## cubic AgBr(111)/rhombohedral TlBiS2(0001) junction
r2SCAN+rVV10 results
work of separation: 0.67 J/m²
shortest distance across: 2.76 Å
interface dipole: 1.85 eV

## orthorhombic Si2CN4(100)/rhombohedral AgInO2(01-12) junction
r2SCAN+rVV10 results
work of separation: 1.32 J/m²
shortest distance across: 1.66 Å
interface dipole: 0.81 eV

## hexagonal WC(10-10)/tetragonal Cu2ZnGeSe4(001) junction
r2SCAN+rVV10 results
remark: this method failed a lab check: work of separation
work of separation: 1.14 J/m²

## trigonal boria-structured B2O3(01−11) covered by Cu(001)
r2SCAN+rVV10 results
remark: this method failed a lab check: a work of adhesion's change between two substrates
work of separation: 0.34 J/m²
work of adhesion (at most twice the metal's surface energy): 0.34 J/m²
contact angle: 146 degrees

## hexagonal WN(10-12)/cubic AlAs(100) junction
r2SCAN+rVV10 results
remark: this method failed a lab check: work of separation
work of separation: 3.20 J/m²

## tetragonal CoSn2(110)/cubic LuS(100) junction
r2SCAN+rVV10 results
work of separation: 1.47 J/m²
shortest distance across: 2.56 Å
contact potential: 2.09 eV

## Fm-3m Co2FeAl(111) on P63/mmc InGaO3(0001)
r2SCAN+rVV10 results
remark: this method failed a lab check: work of separation
work of separation: 1.91 J/m²

## defect chalcopyrite ZnAl2Se4(100)/cubic Cs2TeBr6(100) junction
r2SCAN+rVV10 results
work of separation: 0.10 J/m²
shortest distance across: 3.62 Å
interface dipole: 0.09 eV

## rhombohedral Bi(0001)/cubic HfC(100) junction
r2SCAN+rVV10 results
work of separation: 0.63 J/m²
shortest distance across: 2.54 Å
contact potential: -0.07 eV

## I4/mcm Mo5Si3(100) on I4/mmm MoSi2(001)
r2SCAN+rVV10 results
work of separation: 4.17 J/m²
shortest distance across: 2.30 Å
contact potential: -0.284 eV

## cubic TaIr3(100)/cubic ZnTe(100) junction
r2SCAN+rVV10 results
remark: this method failed a lab check: work of separation
work of separation: 2.61 J/m²

## cubic CdS(100)/tetragonal InPS4(100) junction
r2SCAN+rVV10 results
work of separation: 0.59 J/m²
shortest distance across: 2.10 Å
interface dipole: 0.00 eV

## t-HfO2(001)/orthorhombic BiInO3(110) junction
r2SCAN+rVV10 results
work of separation: 0.99 J/m²
shortest distance across: 2.06 Å
interface dipole: 1.77 eV

## cubic TiW(100) [bcc (100)]/face-centered cubic Al(100) junction
r2SCAN+rVV10 results
work of separation: 3.65 J/m²
shortest distance across: 2.67 Å
contact potential: -0.47 eV

## hexagonal SrP(10-10)/cubic CaS(100) junction
r2SCAN+rVV10 results
work of separation: 0.820 J/m²
shortest distance across: 2.95 Å
interface dipole: -0.0723 eV

## orthorhombic Ag2BaSnSe4(010)/tetragonal Sr4As2O(101) junction
r2SCAN+rVV10 results
work of separation: 0.65 J/m²
shortest distance across: 2.45 Å

## Fe2P-type Pd2Si(10-10)/4H SiC(10-10) junction
r2SCAN+rVV10 results
remark: this method failed a lab check: work of separation
work of separation: 3.15 J/m²

## rhombohedral CuInO2(11-20)/tetragonal BaTiO3(110) junction
r2SCAN+rVV10 results
work of separation: 1.40 J/m²
shortest distance across: 2.05 Å
interface dipole: 0.644 eV

## cubic CoGa(110)/rhombohedral perovskite LaCuO3(10-14) junction
r2SCAN+rVV10 results
work of separation: 2.18 J/m²
shortest distance across: 1.87 Å
contact potential: -1.01 eV

## I4/mmm ZrH2(101) on Fm-3m YH2(111)
r2SCAN+rVV10 results
work of separation: 1.54 J/m²
shortest distance across: 1.95 Å
contact potential: 0.951 eV

## face-centered cubic Pd(110)/body-centered cubic Mo(110) junction
r2SCAN+rVV10 results
work of separation: 4.86 J/m²
shortest distance across: 2.54 Å
contact potential: 0.251 eV

## B2 TbZn(110)/cubic YZn(110) junction
r2SCAN+rVV10 results
work of separation: 2.56 J/m²
shortest distance across: 3.08 Å
contact potential: -0.0699 eV

## F-43m CuI(110) on R3m GeTe(11-20)
r2SCAN+rVV10 results
work of separation: 0.568 J/m²
shortest distance across: 2.57 Å
interface dipole: 0.196 eV

## fcc Cu(111)/hexagonal Sc5Ge3(0001) junction
r2SCAN+rVV10 results
work of separation: 2.65 J/m²
shortest distance across: 2.39 Å
contact potential: 2.27 eV

## Co-ended FeSi-structured CoSi(111) covered by Ta(110)
r2SCAN+rVV10 results
remark: this method failed its lab check
work of separation: 4.44 J/m²
work of adhesion (at most twice the metal's surface energy): 4.44 J/m²
contact angle: 56 degrees

## α-SeO2(100)/hexagonal MoSe2(0001) junction
r2SCAN+rVV10 results
work of separation: 0.182 J/m²
shortest distance across: 2.91 Å
interface dipole: -0.0791 eV

## hexagonal La(0001)/hexagonal WS2(0001) junction
r2SCAN+rVV10 results
remark: this method failed a lab check: work of separation
work of separation: 1.20 J/m²

## Tl(0001) on Mo2C(110) (ζ-Fe2N structure)
r2SCAN+rVV10 results
work of separation: 2.07 J/m²
work of adhesion (at most twice the metal's surface energy): 0.94 J/m²
contact angle: 0 degrees
spacing: 1.89 Å

## tetragonal MoO2(001)/orthorhombic Mg2SiO4(010) junction
r2SCAN+rVV10 results
remark: this method failed a lab check: work of separation
work of separation: 1.95 J/m²

## Ga-ended 211 MAX-structured Ti2GaC(0001) covered by Ag(001)
r2SCAN+rVV10 results
work of separation: 2.15 J/m²
work of adhesion (at most twice the metal's surface energy): 2.15 J/m²
contact angle: 48.9 degrees
spacing: 2.02 Å

## P42/mnm TaO2(100) on F-43m GaN(110)
r2SCAN+rVV10 results
remark: this method failed a lab check: work of separation
work of separation: 1.55 J/m²

## orthorhombic FeAl3Si2(001)/cubic BaZrO3(100) junction
r2SCAN+rVV10 results
remark: this method failed a lab check: work of separation
work of separation: 2.15 J/m²